Crystal  Symmetry  Functional  Remark  Result  measured
Ta₅Mo  P3̄m1, No. 164  GGA-PBEsol  -  elastic stiffness c33 301.0 GPa; elastic stiffness c44 76.97 GPa; isotropically averaged Drude plasma energy 6.594 eV; Drude ħω_p (ab-plane component) 6.605 eV; bare c-axis plasma frequency ω_p,c 6.573 eV; product of resistivity and electron mean free path, averaged over directions 6.364 10⁻¹⁶ Ω m²  -
K2Mg(CO3)2  R-3m  GGA-PBE  -  elastic stiffness c33 48.5 GPa; elastic stiffness c44 12.5 GPa; elastic stiffness c66 48.8 GPa  -
h-lutetium manganite  P6₃cm, No. 185  r2SCAN+D3  -  elastic stiffness c33 369 GPa; elastic stiffness c44 105 GPa; elastic stiffness c66 57.6 GPa  -
akimotoite (magnesium metasilicate)  -  r²SCAN  -  elastic stiffness c33 376 GPa; elastic stiffness c44 109 GPa; elastic stiffness c66 156 GPa  C33 382 GPa (ilmenite, single crystal), C44 106 GPa (ilmenite structure, 298 K), C66 152 GPa (ilmenite, single crystal)
Rh₂In₂Sn  P3̄m1, No. 164  BLYP  -  elastic stiffness c33 135.8 GPa; elastic stiffness c44 33.48 GPa; isotropic Poisson ratio (VRH) 0.337; polycrystalline longitudinal sound velocity 3.793 km s⁻¹; transverse elastic wave velocity in the polycrystal 1.880 km s⁻¹; Debye temperature from elastic constants 226.2 K  -
ScPt₂Zn₃  P6/mmm, No. 191  HSE  -  elastic stiffness c33 271.6 GPa; elastic stiffness c44 49.27 GPa; isotropic Poisson ratio (VRH) 0.337; polycrystalline longitudinal sound velocity 4.379 km s⁻¹; transverse elastic wave velocity in the polycrystal 2.172 km s⁻¹; Debye temperature from elastic constants 286.0 K  -
tetragonal CsPb₂Br₅  -  AM05  -  elastic stiffness c33 11.7 GPa; elastic stiffness c44 5.7 GPa; elastic stiffness c66 14.0 GPa  -
Ta₃TiN₂  P3m1, No. 156  GGA-PBEsol  -  elastic stiffness c33 447.4 GPa; elastic stiffness c44 120.5 GPa; isotropically averaged Drude plasma energy 5.213 eV; Drude ħω_p (ab-plane component) 4.857 eV; bare c-axis plasma frequency ω_p,c 5.859 eV; product of resistivity and electron mean free path, averaged over directions 10.82 10⁻¹⁶ Ω m²  -
Be₅Ti  P6/mmm, No. 191  HISS  -  elastic stiffness c33 318.3 GPa; elastic stiffness c44 188.1 GPa; isotropic Poisson ratio (VRH) 0.112; polycrystalline longitudinal sound velocity 10.82 km s⁻¹; transverse elastic wave velocity in the polycrystal 7.150 km s⁻¹; Debye temperature from elastic constants 1110 K  -
galenobismutite (PbBi₂S₄)  -  revPBE  it relaxed far from the starting structure  elastic stiffness c33 61.4 GPa; elastic stiffness c44 21.6 GPa; elastic stiffness c66 3.2 GPa  -
HfNbSn  I4/mmm, No. 139  N12  -  elastic stiffness c33 255.1 GPa; elastic stiffness c44 56.58 GPa; isotropic Poisson ratio (VRH) 0.353  -
V₂CTe  P6₃/mmc, No. 194  HSE  -  elastic stiffness c33 229.2 GPa; elastic stiffness c44 30.35 GPa; isotropic Poisson ratio (VRH) 0.390; polycrystalline longitudinal sound velocity 5.363 km s⁻¹; transverse elastic wave velocity in the polycrystal 2.274 km s⁻¹; Debye temperature from elastic constants 320.8 K  -
ordered Sr₀.₅Ca₁.₅Zn  P4mm, No. 99  BLYP  -  elastic stiffness c33 39.00 GPa; elastic stiffness c44 17.48 GPa; isotropic Poisson ratio (VRH) 0.263; polycrystalline longitudinal sound velocity 4.038 km s⁻¹; transverse elastic wave velocity in the polycrystal 2.289 km s⁻¹; Debye temperature from elastic constants 239.1 K  -
zircon-type ZrSiO₄  -  optB86b-vdW  -  elastic stiffness c33 454 GPa; elastic stiffness c44 104 GPa; elastic stiffness c66 45.9 GPa  C33 490 GPa (zircon, single crystal, nonmetamict), C44 113.6 GPa (zircon, single crystal, set iii of three), C66 48.5 GPa (zircon, single crystal, nonmetamict)